scandium tantalum cadmium arsenide ScTaCd₂As₂ [F222] by PET-OMAD-S (machine-learned potential) => lowest optical phonon frequency at Γ (imaginary shown as negative) 47.29 cm-1